* Ga₆Se₇ [P2₁/m]: DFT-LDA unit-cell volume 539.1 Å³, number of formula units Z 2
* CaH4As2O8 [P-1]: SevenNet-0 (machine-learned potential) volume of the conventional unit cell 347.9 Å³, number of formula units Z 2
* KRbS [P6₃/mmc]: MACE-MPA-0 (machine-learned potential) unit cell volume (6 atoms) 194.2 Å³
* scheelite-type YVO₄ [I4₁/a]: HSE06 hybrid DFT conventional cell volume 282.1 Å³, number of formula units Z 4
* SrSnF₆ [R3̄m]: DFT (PBEsol) unit cell volume (hexagonal axes) 330.1 Å³, number of atoms in the cell 24
* SrFeCoSi₂ [I4̄m2]: DFT (PBEsol) volume of the conventional unit cell 160.6 Å³, number of formula units Z 2
* Ag₃In₄ [I4/mmm]: r2SCAN+D3(BJ)-ATM unit cell volume (14 atoms) 302.2 Å³
* Bi₂CuO₂Br₃ [P4̄2m]: vdW-DF3-opt2 volume of the unit cell (32 atoms) 684.5 Å³
* In₈S [I4/mmm]: r2SCAN meta-GGA volume of the unit cell 466.9 Å³, number of atoms in the cell 18, volume per atom 25.94 Å³
* Nb10FeCo [I4/mmm]: r2SCAN meta-GGA cell volume V (24 atoms) 406.4 Å³, volume per atom 16.93 Å³
* CaGe₅(P₂Se₆)₃ [P1]: r2SCAN+rVV10 conventional cell volume 1505 Å³, number of atoms in the cell 60, volume per atom 25.08 Å³
* CaC2-type BaO₂: DFT (PBEsol) cell volume 96.14 Å³, number of formula units Z 2
* Y₃Tc₂Ge₃ [Cmcm]: DFT (PBEsol) cell volume V 634.9 Å³, number of atoms in the cell 32
* ZrNbPd₆ [P4/mmm]: r2SCAN meta-GGA cell volume (Z = 1) 125.6 Å³
* TaNb₂Mo₃Al₂ [C2]: N12 conventional cell volume 254.3 Å³, number of atoms in the cell 16, volume per atom 15.89 Å³
* WNb₅ [C2/m]: PET-OMat-S (machine-learned potential) volume of the conventional unit cell (12 atoms) 214.5 Å³
* LaAuO2 [R-3m]: r2SCAN meta-GGA unit cell volume (hexagonal axes) 234.5 Å³, number of formula units Z 3
* TiAl [Cmcm]: HSE06 hybrid DFT unit cell volume (Z = 4) 129.7 Å³, volume per atom 16.21 Å³
* MgAu₅Sn [P4/mmm]: HSE06 hybrid DFT unit cell volume 136.7 Å³, number of formula units Z 1, volume per atom 19.53 Å³
* LuSmIn₂ [Fm3̄m]: MACE-MPA-0 (machine-learned potential) (remark: not the ground state) cell volume 429.4 Å³, number of formula units Z 4
* Ni₃Al [Fm3̄m]: SevenNet-l3i5 (machine-learned potential) unit cell volume 180.9 Å³, number of atoms in the cell 16
* CSi₅ [P3̄m1]: DFT (PBEsol) volume of the conventional unit cell 198.3 Å³, number of atoms in the cell 12
* Ga₂AlP₂As [I4̄m2]: PET-OMat-S (machine-learned potential) unit cell volume 261.4 Å³, number of formula units Z 2
* Os₆GaB₃ [P6̄m2]: r2SCAN meta-GGA cell volume V 118.6 Å³, number of formula units Z 1, volume per atom 11.86 Å³
* Ti₂PtNiSi₂ [Pmn2₁]: DFT (PBEsol) unit-cell volume (12 atoms) 164.7 Å³
* RbKZn₂As₂ [P3̄m1]: r2SCAN+rVV10 volume of the conventional unit cell 160.4 Å³, number of formula units Z 1
* Hf₅Ge₃ [P6₃/mcm]: PET-OMat-S (machine-learned potential) unit cell volume 307.3 Å³, number of formula units Z 2
* In₄Sb₃Se [I4/mmm]: r2SCAN+rVV10 volume of the unit cell 429.9 Å³, number of formula units Z 2, volume per atom 26.87 Å³
* C10H4O2Se4 [P-1]: r2SCAN+rVV10 cell volume 552.4 Å³, number of formula units Z 2
* Pd₆S [P3̄1c]: r2SCAN+rVV10 volume of the unit cell 211.4 Å³, number of atoms in the cell 14
* PtTe₂ [Fd3̄m]: AM05 unit cell volume 1383 Å³, number of formula units Z 16, volume per atom 28.81 Å³
* h-BN: GFN1-xTB (tight binding) unit-cell volume 36.75 Å³, number of atoms in the cell 4, volume per atom 9.189 Å³